First-principles data

r²SCAN+U run on Co2Pt2O7 in Fd-3m (remark: may be too low, without LO-TO splitting) finished: highest phonon frequency = 805 cm-1
r²SCAN+rVV10 run on BiSb3Te6 in R3m finished: highest phonon frequency = 171 cm-1, mean phonon frequency = 88 cm-1, Debye temperature of the mean phonon frequency = 168 K, widest phonon gap = 0 cm-1, zero point energy = 16.3 meV/atom, isochoric specific heat at 298 K = 0.183 J/(g K)